[r²SCAN] tetragonal Ag3Al2TaTi4 (space group No. 99): unit cell volume = 165.5 Å³, number of formula units Z = 1
[r²SCAN+rVV10] hexagonal Bi3CuLi2Ti3 (space group No. 193): unit cell volume (18 atoms) = 344.0 Å³
[MACE-MPA-0 (machine-learned potential)] orthorhombic Cd7In3O2 (space group No. 65): unit cell volume = 541.1 Å³, number of formula units Z = 2, volume per atom = 22.55 Å³
[MACE-MPA-0 (machine-learned potential)] rock-salt HgO (space group Fm-3m): unit cell volume (8 atoms) = 120.2 Å³
[r²SCAN] monoclinic BeMg2Se4Sn (space group No. 12): unit cell volume (16 atoms) = 335.0 Å³
[PET-OMat-S (machine-learned potential)] cubic HoMn2 (space group No. 227): unit cell volume = 403.5 Å³, number of atoms in the cell = 24
[r²SCAN] Ta4C5 (space group I4/m): unit cell volume (18 atoms) = 216.5 Å³
[PET-OMat-S (machine-learned potential)] tetragonal Ga5N6Sc (space group No. 115): unit cell volume (12 atoms) = 146.8 Å³
[optB88-vdW] alpha-BeH2 (space group Ibam): unit cell volume (36 atoms) = 283.7 Å³
[PBE+U] Tb2Zn2MnO7 (space group P-421m): unit cell volume (Z = 2) = 315.4 Å³
[GGA-PBE] orthorhombic B2F7K (space group No. 18): unit cell volume (Z = 2) = 401.8 Å³
[GGA-PBEsol] cubic IrSn8Zn3 (space group No. 221): unit cell volume (Z = 1) = 282.1 Å³
[PET-OMat-S (machine-learned potential)] Co2N3 (space group P-3m1): unit cell volume = 43.27 Å³, number of atoms in the cell = 5
[r²SCAN] tetragonal AlF5K2 (space group No. 123): unit cell volume = 127.8 Å³, number of formula units Z = 1
[PET-OMat-S (machine-learned potential)] NbP (space group F-43m): unit cell volume (8 atoms) = 174.8 Å³
[RPBE] TiWRuCu (space group P4mm): unit cell volume = 59.17 Å³, number of formula units Z = 1
[r²SCAN+U+rVV10] monoclinic MnO2Rb (space group No. 11): unit cell volume = 122.8 Å³, number of formula units Z = 2, volume per atom = 15.35 Å³
[r²SCAN+rVV10] monoclinic Cl5CsHg4 (space group No. 12): unit cell volume = 1139 Å³, number of atoms in the cell = 40
[GGA-PBE] hexagonal Mn3Sn2Zr3 (space group No. 187): unit cell volume = 153.9 Å³, number of formula units Z = 1
[GGA-PBEsol] monoclinic Pb6SSeTe4 (space group No. 8): unit cell volume (24 atoms) = 743.5 Å³
[SevenNet-0 (machine-learned potential)] tetragonal As2BaNi2 (space group No. 139): unit cell volume = 203.9 Å³, number of atoms in the cell = 10
[r²SCAN] tetragonal BaPd2Zn9 (space group No. 141): unit cell volume = 807.4 Å³, number of formula units Z = 4
[r²SCAN] monoclinic NbO10Ta3 (space group No. 6): unit cell volume = 241.7 Å³, number of formula units Z = 1, volume per atom = 17.27 Å³
[GGA-PBEsol] Co3PtPd (space group R3m): unit cell volume (hexagonal axes) = 187.4 Å³, number of atoms in the cell = 15
[r²SCANh] NaGaH4 (space group Cmcm): unit cell volume (24 atoms) = 312.2 Å³, volume per atom = 13.01 Å³
[PET-MAD-S 1.6 (machine-learned potential)] orthorhombic AsIn5N4 (space group No. 44): unit cell volume (20 atoms) = 350.5 Å³, volume per atom = 17.52 Å³
[GGA-PBEsol] orthorhombic InMo5V6 (space group No. 71): unit cell volume = 345.4 Å³, number of atoms in the cell = 24, volume per atom = 14.39 Å³
[vdW-DF3-opt1] MgHN (space group Ama2): unit cell volume = 114.3 Å³, number of atoms in the cell = 12
[r²SCAN+rVV10] tetragonal Co3ScTi2 (space group No. 123): unit cell volume (Z = 1) = 80.96 Å³
[r²SCAN] trigonal CaGe2In2 (space group No. 164): unit cell volume (5 atoms) = 125.3 Å³
[r²SCAN] cubic RhSr2 (space group No. 225): unit cell volume = 388.3 Å³, number of atoms in the cell = 12
[r²SCAN] tetragonal As3Sc7Se (space group No. 129): unit cell volume (Z = 2) = 441.5 Å³